When tetragonal Mn2La2O3Se2(103) [No. 139] (top layer MnO, then Se and, on the other side, top layer Se, then O) is calculated with r²SCAN, the avg. surface energy γ_s is 0.79 J m⁻² and the average tensile surface stress (τ_11 + τ_22)/2 is 2.0 N/m. When Ge(111) on rhombohedral Al2O3(0001) is calculated with r²SCAN+rVV10, the work of separation per unit area is 0.788 J m⁻², the shortest interatomic distance across the interface is 1.99 Å and the interfacial dipole is 1.17 eV. When the SnO(001)/La4Ti3O12(10-14) heterointerface is calculated with r²SCAN+rVV10 with HSE06 band edges, the ΔE_v (film relative to the substrate) is 3.51 eV and the ΔE_c (film relative to the substrate) is -0.75 eV. When rhombohedral Sn2Pd4MgSc [No. 166] is calculated with r²SCAN, the enthalpy of formation is -0.77 eV atom⁻¹. We ran r²SCAN on monoclinic Zn2Cu4Hf3 [No. 12] and found that its Hf 5d projected DOS at the Fermi level (states/eV per Hf atom) is 1.13, its Cu 3d projected DOS at the Fermi level (states/eV per Cu atom) is 0.12 and its Zn 3d projected DOS at the Fermi level (states/eV per Zn atom) is 0.016. We ran r²SCAN on Pb2Cd2SnS5 [I4mm] (-1% biaxial strain in the (110) plane) and found that its cell volume per atom is 23.8 Å3/atom. We ran r²SCAN on SrPuO2(SeO3)2 [P-1] and found that its nearest-neighbour bond length d(Se–O) is 1.67 Å, its nearest-neighbour bond length d(Pu–O) is 1.74 Å and its nearest-neighbour bond length d(Sr–O) is 2.45 Å. We ran SevenNet-l3i5 (machine-learned potential) on a V_Fe^0 center (site 2 of 3) in rhombohedral Fe9YLa2 [No. 166] (36-atom supercell, referenced to the pure elements) and found that its ΔE_f is 1.41 eV. We ran HSE06+D3 on monoclinic Mo3S4Se2 [No. 8] (external pressure of 6 GPa) and found that its computed electronic band gap is 1.01 eV. We ran r²SCAN on a statistically disordered mixed crystal of ZnSi0.357Ge0.643As2 [No. 122] and found that its enthalpy of formation is -0.25 eV atom⁻¹. We ran r²SCAN on orthorhombic RuK2OF4 [No. 55] and found that its computed smallest valence-to-conduction band separation at the same k-point is 1.04 eV. When monoclinic C7H4Ag3O5P [No. 14] is calculated with r²SCAN+rVV10 shifted to the HSE06 gap, the n(589 nm) for E ⊥ bc is 1.89, the index of refraction for b-polarized light (589 nm) is 2.00 and the index of refraction along c at a wavelength of 589 nm is 2.17.